DFT results

TiPtGe (space group P4/nmm) (+2.25% biaxial strain in the (001) plane, other dimensions held) was studied in DFT-PBEsol, where its DOS within ~0.2 eV of E$_{F}$ equals 0.350 states/eV per atom, its strain energy equals 17.21 meV/atom and its average in-plane normal stress (+ tensile, − compressive) equals 6.568 GPa. Within DFT-HSE06, AgInAu$_{2}$ (space group Pmm2) is found to have a cell volume per atom of 19 Å³/atom. the stannous sulfate (101) surface (space group Pnma) (terminated by half a plane of Sn over 2 O, from the bulk band edges) was studied in DFT-HSE06, where its VBM depth below vacuum equals 7.1 eV. Ca2Rh4SbAs3 (space group P-4m2) was studied in DFT-r2SCAN, where its interband ε$_{2}$ at 0.5 eV equals 64, its interband ε$_{2}$ at 0.75 eV equals 48, its interband ε$_{2}$ at 1 eV equals 29, its interband ε$_{2}$ at 1.25 eV equals 26, its interband ε$_{2}$ at 1.5 eV equals 26 and its interband ε$_{2}$ at 2 eV equals 11. Pd (001) on a LaOCl (001) substrate was studied in r2SCAN+rVV10 (remark: this method failed a lab check: a work of adhesion's change between two substrates), where its separation work equals 0.76 J m⁻², its W$_{adh}$ (upper limit 2 × metal surface energy) equals 0.76 J m⁻² and its equilibrium contact angle equals 129 °. La on Pb's site in rock-salt PbSe (space group Fm-3m) was studied in r2SCAN+rVV10 with HSE06 band edges (remark: further charges may be stable), where its (1+/0) defect level above the top of the valence band equals 0.72 eV and its (1+/0) defect level below the bottom of the conduction band equals 0.00 eV. NbMo$_{3}$Ga$_{2}$C$_{2}$ (space group P3m1) was studied in DFT-r2SCAN, where its V$_{zz}$ at the Nb nucleus equals 4.23 ×10²¹ V/m², its electric field gradient asymmetry η at the niobium nucleus equals 0.00, its size of the Nb NMR quadrupolar coupling C$_{Q}$ equals 32.8 MHz and its position of the highest-frequency peak in the niobium NQR spectrum equals 5.46 MHz. Within DFT-r2SCAN, Li2UO4 (space group I4/mmm) is found to have a ρ$_{calc}$ of 5.375 g/cc, a mean nearest-neighbour distance of 1.930 angstrom, a lattice parameter along the a axis of 4.345 angstrom, a lattice parameter c of 10.34 angstrom and a mean Li-site bond distance (CN = 9) of 2.724 angstrom. Within DFT-r2SCAN, Ba$_{2}$Ag$_{3}$In (space group Cm) is found to have a 46 component of the elastic stiffness tensor in Voigt notation of 4.9 GPa. Within DFT-r2SCAN, ZrNi4Ga2Al (space group R-3m) is found to have a V$_{zz}$ at the Zr nucleus of -4.90 ×10²¹ V/m², an electric field gradient asymmetry η at the zirconium nucleus of 0.00, a size of the Zr NMR quadrupolar coupling C$_{Q}$ of 20.8 MHz, a position of the highest-frequency peak in the zirconium NQR spectrum of 6.25 MHz, a V$_{zz}$ at the Ga nucleus of 6.31 ×10²¹ V/m² and an electric field gradient asymmetry η at the gallium nucleus of 0.00. Within DFT-PBEsol, SrPb$_{2}$S$_{3}$ (space group P$\bar{3}$m1) is found to have a m$_{e}$* of 0.22 mₑ. Fe$_{4}$C (space group Cmmm) was studied in r2SCAN with spin-orbit coupling, self-consistent, where its magnetic anisotropy constant K (r²SCAN, self-consistent) equals 0.39 MJ/m³ and its magnetocrystalline anisotropy energy (MAE) per magnetic atom from self-consistent r²SCAN calculations equals 0.032 meV.